Calculated properties

Formula & Space group & Theory & Result \\
\hline
Ba4SrLa3Te8 & R-3m & r2SCAN+rVV10 & minimum La–Te interatomic distance 3.27 Å; minimum Sr–Te interatomic distance 3.30 Å; minimum Ba–Te interatomic distance 3.43 Å \\
Li3Sc3TiSe8 & R-3m & r²SCAN & minimum Ti–Se interatomic distance 2.60 Å; minimum Sc–Se interatomic distance 2.70 Å; minimum Li–Se interatomic distance 2.75 Å \\